Calculated properties

At the r2SCAN level, Fe5Co4Rh (space group P4/mmm) shows a magnetic moment per formula unit of 23.66 μB.
According to r2SCAN, indium aluminum nitride (InAlN₂) (space group Pmc2₁) has a magnetic moment per formula unit of 0.00 μB.
According to r2SCAN, MgHgCd2S4 (space group I-42m) has a magnetic moment per formula unit of 0.00 μB.
According to r2SCAN+rVV10, thallium terbium sulfide (TlTbS₂) (space group P6₃/mmc) (remark: 4f moments left out) has a magnetic moment per formula unit of 0.00 μB.
At the r2SCAN+U level, manganese technetium oxide (Mn₂TcO₄) (space group Imma) shows a magnetic moment per formula unit of 7.0 μB.
At the AM05 level, lanthanum cobalt gallium boride (LaCo₂Ga₂B) (space group P4/mmm) shows a magnetic moment per formula unit of 1.45 μB.
According to r2SCAN+rVV10, tantalum molybdenum silicide (Ta₂Mo₃Si) (space group P6₃/mmc) has a magnetic moment per formula unit of 0.00 μB.
According to r2SCAN, the Sc-Ni-Pb compound ScNiPb (space group P-62m) has a magnetic moment per formula unit of 0.00 μB.
At the r2SCAN+D4 level, α-GeSe (space group Pnma) shows a magnetic moment per formula unit of 0.00 μB.
According to r2SCAN, CsBrF₆ (space group R-3) has a magnetic moment per formula unit of 0.00 μB.
According to PBEsol, the Ca-Ga compound CaGa₇ (space group Fm-3m) has a magnetic moment per formula unit of 0.00 μB.
According to HSE06, hafnium zirconium oxide (HfZr₃O₈) (space group I-42m) has a magnetic moment per formula unit of 0.00 μB.
According to r2SCAN, ericlaxmanite (Cu₄O(AsO₄)₂) has a magnetic moment per formula unit of 0.00 μB.
According to r2SCAN+rVV10, CuNbCO₅ (space group C2/m) has a magnetic moment per formula unit of 0.00 μB.
According to r2SCAN+rVV10, CsB₂C₄N (space group Amm2) has a magnetic moment per formula unit of 0.00 μB.
According to r2SCAN+rVV10, rubidium silver copper fluoride (Rb₂AgCuF₆) (space group P4/mbm) has a magnetic moment per formula unit of 0.00 μB.
According to r2SCAN+rVV10, the Cs-Hg-Pb compound Cs₂HgPb (space group I-42m) has a magnetic moment per formula unit of 0.00 μB.
At the PBEsol level, the Fe-Ru compound FeRu₃ (space group I4/mmm) shows a magnetic moment per formula unit of 0.00 μB.
According to r2SCAN, the Mn-Ir-Pt compound Mn₂IrPt (space group P4/mmm) has a magnetic moment per formula unit of 0.00 μB.
At the LDA level, the Mn-Co-Pt-Ni compound MnCoPt₃Ni₃ (space group P-4m2) shows a magnetic moment per formula unit of 0.01 μB.
At the r2SCAN+rVV10 level, Ba₂HOCl (space group Cmme) shows a magnetic moment per formula unit of 0.00 μB.
At the r2SCAN+rVV10 level, SmAl3Br12 (space group P3121) (remark: 4f moments left out) shows a magnetic moment per formula unit of 0.00 μB.
At the r2SCAN+rVV10 level, thallium silver cadmium selenide (TlAgCd₂Se₄) (space group Cm) shows a magnetic moment per formula unit of 0.00 μB.
According to r2SCAN, the Pt-Ni compound PtNi₃ (space group R-3m) has a magnetic moment per formula unit of 2.61 μB.
At the r2SCAN level, the Fe-Ni-Be compound FeNi₃Be₂ (space group P4/mmm) shows a magnetic moment per formula unit of 3.67 μB.
At the r2SCAN level, the Cu-Ta-Al compound Cu₂TaAl (space group P2₁) shows a magnetic moment per formula unit of 0.00 μB.
According to r2SCAN+U, lithium vanadium oxide (Li₂VO₃) (space group Imm2) has a magnetic moment per formula unit of 0.00 μB.
According to HSE06, Er₂Si₂O₇ (space group C2/m) (remark: 4f moments left out) has a magnetic moment per formula unit of 0.00 μB.
At the HISS level, half-Heusler ErNiBi (remark: other calculations of this phase find no net moment) shows a magnetic moment per formula unit of 3.00 μB.
According to r2SCAN+U, LiV3O4 (space group P4122) has a magnetic moment per formula unit of 0.00 μB.
According to r2SCAN+U+rVV10, silver chromium oxide (AgCr₃O₈) (space group C2/m) has a magnetic moment per formula unit of 0.00 μB.
At the r2SCAN+U level, Rb₂Np₃O₈(TeO₃)₂ (space group P-1) shows a magnetic moment per formula unit of 0.00 μB.